Task: estimate the r2SCAN+rVV10 result for monoclinic C14H22O2 (space group P2_1).
Answer: volume per atom 7.5 Å3/atom